DFT results

Calculations on BaSrZn2In2 (space group P-3m1) with PET-OMat-S (machine-learned potential) yield an E_form of -0.35 eV atom⁻¹.

With r²SCAN, we obtain for Na6Si2O7 (space group P2/c, #13) ((001) in-plane biaxial strain of +2%, no out-of-plane cell relaxation) an electron effective mass of 0.49 m_0.